Calculated properties

Q: What does DFT-r2SCAN give for scandium nickel aluminum silicide (ScNi2Al2Si) in P6/mmm (remark: the magnetic order is undecided)?
A: The magnetic moment per formula unit is 0.11 μB.

Task: estimate the r2SCAN+rVV10 result for nickel hafnium telluride (NiHf2Te2) in P-3m1.
Answer: magnetic moment per formula unit 0.00 μB

Q: What does r2SCAN+rVV10 give for radium copper titanium sulfide (RaCu2TiS4) in Ama2?
A: The magnetic moment per formula unit is 0.00 μB.

Task: estimate the DFT-PBE result for Hf3FeNi6 intermetallic in P-1 (remark: another spin order may be lower).
Answer: magnetic moment per formula unit 0.57 μB

Q: What does DFT-r2SCAN give for Li4Pd3Ga intermetallic in R-3m?
A: The magnetic moment per formula unit is 0.00 μB.

Q: What does DFT-r2SCAN give for cadmium zirconium oxide (CdZr2O2) in I4/mmm?
A: The magnetic moment per formula unit is 0.00 μB.

Task: estimate the M06-SX result for chromium cobalt platinum nitride (CrCo2PtN) in P4/mmm (remark: another spin order may be lower).
Answer: magnetic moment per formula unit 6.63 μB

Task: estimate the r2SCAN+U result for Ni3IrO5 in P-1 (remark: the magnetic order is undecided).
Answer: magnetic moment per formula unit 0.00 μB

Task: estimate the BLYP result for lanthanum manganese boride (LaMn2B2) in Fmmm (remark: another spin order may be lower).
Answer: magnetic moment per formula unit 2.94 μB

Q: What does r2SCAN+D4 give for titanium niobium telluride (TiNbTe4) in C2/m (remark: the magnetic order is undecided)?
A: The magnetic moment per formula unit is 0.00 μB.

Q: What does DFT-r2SCAN give for Ba3RhPd in P21/m?
A: The magnetic moment per formula unit is 0.37 μB.

Task: estimate the DFT-r2SCAN result for pyrite-type zinc diselenide.
Answer: magnetic moment per formula unit 0.00 μB

Task: estimate the r2SCAN+rVV10 result for BaAu2SnS4 in I222.
Answer: magnetic moment per formula unit 0.00 μB

Task: estimate the rVV10+U result for lithium osmium fluoride (LiOsF6) in R-3 (remark: other calculations of this phase find no net moment).
Answer: magnetic moment per formula unit 3.00 μB

Task: estimate the r2SCAN+D4 result for BiGeTe3 in P21/c.
Answer: magnetic moment per formula unit 0.00 μB

Task: estimate the r2SCAN+rVV10 result for sodium magnesium arsenide (NaMg4As3) in R-3m.
Answer: magnetic moment per formula unit 0.00 μB

Q: What does DFT-r2SCAN give for lithium silver cobalt oxide (LiAgCo2O4) in P63/mmc?
A: The magnetic moment per formula unit is 0.00 μB.

Task: estimate the r2SCAN+U result for zinc vanadium oxide (ZnV4O9) in P4/n.
Answer: magnetic moment per formula unit 0.00 μB

Q: What does DFT-PBEsol give for TbCuC2 in Amm2 (remark: another spin order may be lower)?
A: The magnetic moment per formula unit is 5.77 μB.

Task: estimate the r2SCAN+rVV10 result for tantalum tungsten rhenium sulfide (TaW2ReS8) in Pmmn.
Answer: magnetic moment per formula unit 0.00 μB

Q: What does r2SCANh give for Sr32Ge8N31H in P1?
A: The magnetic moment per formula unit is 0.00 μB.

Task: estimate the DFT-r2SCAN result for Co2Fe2PdPtNi2 in P2/m (remark: another spin order may be lower).
Answer: magnetic moment per formula unit 12.30 μB

Q: What does r2SCAN+rVV10 give for calcium thulium osmium telluride (CaTm4OsTe4) in I4/m (remark: 4f moments left out)?
A: The magnetic moment per formula unit is 0.00 μB.

Task: estimate the DFT-r2SCAN result for Li4CuGa3 in P-4m2.
Answer: magnetic moment per formula unit 0.00 μB

Q: What does DFT-r2SCAN give for LiCuP2N4 in P2221?
A: The magnetic moment per formula unit is 0.00 μB.

Q: What does r2SCANh give for Cu16Cd7SnSi8Se24S8 in Cm?
A: The magnetic moment per formula unit is 0.00 μB.

Q: What does r2SCAN+rVV10 give for cesium magnesium hydride (Cs2MgH4) in C2/m?
A: The magnetic moment per formula unit is 0.00 μB.

Task: estimate the DFT-PBE result for Ta4Cu3Be2Al3 intermetallic in Amm2.
Answer: magnetic moment per formula unit 0.00 μB

Q: What does DFT-r2SCAN give for Hf6IrPbBi intermetallic in P-6?
A: The magnetic moment per formula unit is 0.00 μB.

Q: What does DFT-r2SCAN give for scandium hafnium titanium nitride (ScHf6TiN10) in P-1?
A: The magnetic moment per formula unit is 0.00 μB.

Q: What does DFT-r2SCAN give for ZnBeAlPN4 in Pc?
A: The magnetic moment per formula unit is 0.00 μB.

Q: What does vdW-DF2 give for Ni3Cl5Br in Cm (remark: another spin order may be lower)?
A: The magnetic moment per formula unit is 6.00 μB.